Computed values

We ran RPBE on the orthorhombic CaB$_{2}$C$_{6}$(010) surface [#42] and found that its RPBE adsorption energy of OH is -1.40 eV, its RPBE adsorption energy of H$_{2}$O is -0.86 eV and its RPBE adsorption energy difference (OH minus H$_{2}$O) is -0.54 eV.